When Y3IrAl3SnGe [P-6] is calculated with DFT (r2SCAN), the mean Bader basin volume (Y) is 15.9 Å³, the mean Bader basin volume (Ir) is 38.2 Å³, the mean Bader basin volume (Al) is 11.4 Å³, the mean Bader basin volume (Sn) is 35.4 Å³ and the mean Bader basin volume (Ge) is 30.9 Å³.